When p-type carriers in monoclinic Bi3O4F (space group P2/c, No. 13) is calculated with HSE06 + SOC, the peak relaxation-time-normalized power factor at room temperature is 6.8 ×10¹⁰ W/(m K² s), the peak relaxation-time-normalized power factor at 600 K is 14 ×10¹⁰ W/(m K² s) and the peak relaxation-time-normalized power factor at 900 K is 18 ×10¹⁰ W/(m K² s). We ran r²SCAN on Ti6Os5Hg (space group P4/mmm) and found that its formation energy from the elements is -0.66 eV atom⁻¹. We ran r2SCAN+U+rVV10 on monoclinic Cs2LiCu2Br6 (space group C2/m, No. 12) and found that its average partial charge on cesium by Bader partitioning is 0.86 e, its average partial charge on lithium by Bader partitioning is 0.91 e, its average partial charge on copper by Bader partitioning is 0.62 e and its average partial charge on bromine by Bader partitioning is -0.64 e. When interstitial Se in SbAs3Se6 (space group P21/m) is calculated with HSE, the ε(+2/0) − Ev is 0.56 eV, the Ec − ε(+2/0) is 0.38 eV, the ε(0/-2) − Ev is 0.83 eV and the Ec − ε(0/-2) is 0.11 eV. When orthorhombic CdZn4Te4Se (space group Imm2, No. 44) is calculated with r2SCAN+rVV10 and r2SCAN (remark: signs depend on the cell's orientation), the piezoelectric constant d15 is -0.1 pC/N, the piezoelectric constant d24 is 0.4 pC/N, the piezoelectric constant d31 is 0.0 pC/N, the piezoelectric constant d32 is 0.0 pC/N and the piezoelectric constant d33 is 0.1 pC/N. We ran r²SCAN on monoclinic Y2CuAl3 (space group Cm, No. 8) and found that its Drude plasma energy ħΩ_p is 3.28 eV, its Fermi-surface rms average of vF is 4.15 ×10⁵ m/s, its ρ0 × λ is 20.6 ×10⁻¹⁶ Ω m², its lowest Drude plasma frequency is 3.02 eV, its maximum plasma frequency is 3.65 eV and its resistivity–mean free path product along the best axis is 16.4 ×10⁻¹⁶ Ω m². When monoclinic AuNpO2(TeO3)2 (space group C2/m, No. 12) is calculated with r2SCAN+rVV10, the formation energy relative to the convex hull is 151 meV/atom, the E_coh per atom is 4.53 eV atom⁻¹, the theoretical density is 7.18 g/cm³ and the ΔHf (incl. SOC) is -1.492 eV atom⁻¹. When a film with its surfaces parallel to the (11-20) planes of ScTlGeCl6 (around 10 Å in thickness, indices relative to the ordered structure's axes, outermost Cl exchanged for F) is calculated with vdW-DF3-opt2, the electron affinity is 3.61 eV. When orthorhombic La2Mg4NiPd (space group Amm2, No. 38) is calculated with r²SCAN, the La-5d N(EF) per eV per La atom is 1.04, the La-4f N(EF) per eV per La atom is 0.10, the Ni-3d N(EF) per eV per Ni atom is 0.39 and the Pd-4d N(EF) per eV per Pd atom is 0.10. We ran r²SCAN on rhombohedral Ca3Pt8Sb (space group R3m, No. 160) and found that its volume is 18.8 Å^3/atom. When monoclinic C14H4O6 (space group P2_1/c, No. 14) is calculated with HSE, the theoretical smallest valence-to-conduction band separation at the same k-point is 2.50 eV and the theoretical band gap with SOC is 2.48 eV. When trigonal BaMgNiF6(10-10) surface (space group P-31c, No. 163) (outermost layer Ni (out of MgNi), subsurface half a layer of F, half a layer of F, Mg (out of MgNi) and Ba2F4) is calculated with r2SCAN+U, the vertical relaxation of surface nickel (negative towards the centre of the slab) is -0.29 Å. We ran HSE on monoclinic Na2CuF6 (space group P2_1/c, No. 14) and found that its theoretical electronic band gap is 2.22 eV. We ran r2SCAN+rVV10 with HSE06 band edges on a cubic PtP2(110)/tetragonal CuInSe2(110) heterostructure and found that its valence band offset ΔEv (positive if lower in CuInSe2) is -0.0914 eV and its conduction band offset ΔEc (positive if lower in CuInSe2) is 0.924 eV. We ran PBEsol+DMFT on monoclinic Ca2RhZnO6 (space group C2/m, No. 12) (P = 5 GPa) and found that its long-time d-shell moment in the paramagnet (maximum over sites) is 1.611 μB and its largest unscreened (instantaneous) d-shell local moment is 2.115 μB. When triclinic K2EuSi4O10 (space group P-1, No. 2) is calculated with r²SCAN, the principal component of the electric field gradient at the europium site is 17.9 ×10²¹ V/m², the Eu-site field-gradient asymmetry parameter is 0.46, the modulus of the europium nuclear quadrupole coupling e²Qq/h is 391 MHz and the Eu NQR frequency ν_NQR (highest line) is 113 MHz. We ran r²SCAN on monoclinic NbO2 (space group P2_1/c, No. 14) (T = 600 K) and found that its median MFP of heat-carrying phonons is 11 nm, its median heat-carrier speed is 3.5 km/s and its median heat-carrier lifetime is 3.1 ps. When the Ni_Mg defect in monoclinic MgBe2S3 (space group Cc, No. 9) is calculated with r2SCAN with HSE06 band edges, the no. of unpaired electrons for defect charge +1 is 3, the no. of unpaired electrons for defect charge 0 is 2 and the no. of unpaired electrons for defect charge -1 is 1. When monoclinic SrCa3N2Br2 (space group Pm, No. 6) is calculated with r²SCAN, the principal component of the electric field gradient at the strontium site is -1.35 ×10²¹ V/m², the Sr-site field-gradient asymmetry parameter is 0.84, the modulus of the strontium nuclear quadrupole coupling e²Qq/h is 9.97 MHz and the Sr NQR frequency ν_NQR (highest line) is 1.56 MHz. When C18H14ClN3O3 (space group P-1) is calculated with r2SCAN+rVV10, the theoretical electronic band gap is 3.36 eV. When rhombohedral Ni2AgIn4 (space group R-3m, No. 166) is calculated with AM05, the volume is 19.5 Å^3/atom. When Ti3AlC (space group Pm-3m) (-1.2% biaxial strain in the (001) plane) is calculated with HSE03, the electronic density of states near the Fermi level (within about 0.2 eV) is 0.471 states/eV per atom, the strain-induced change in total energy is 5.237 meV/atom and the mean in-plane stress σ∥ (positive = tensile) is -5.038 GPa. We ran r²SCAN on cubic Hg4Ni4OF13 (space group F-43m, No. 216) and found that its theoretical density is 7.58 g/cm³, its energy above the convex hull of competing phases is 38 meV/atom, its E_coh per atom is 3.40 eV atom⁻¹ and its total DOS at the Fermi energy is 0.11 per eV per atom. We ran HSE on the Yb_Si defect in a-Si3N4 (remark: this method missed its lab check in oxides; a learned potential made the glass) and found that its σ of the vertical level E − EV over sites, q = 0 → -1 is 0.72 eV and its σ of the vertical level E − EV over sites, q = -2 → -1 is 0.56 eV.